Calculated properties

Ba$_2$CuHgO$_4$ [P4/mmm, No. 123] was studied in MACE-MPA-0 (machine-learned potential), where its volume of the conventional unit cell equals 152.0 Å³ and its number of formula units Z equals 1.
PbSSeSn [R3m, No. 160] was studied in DFT (LDA), where its unit cell volume (hexagonal axes) equals 302.3 Å³ and its number of formula units Z equals 3.